DFT results

ZrH deposited on ZnO(10-10) by DFT (r2SCAN) → interfacial energy -4.34 J/m²
YPd3 on O-terminated diamond(110) by DFT (r2SCAN) → interfacial energy -0.41 J/m²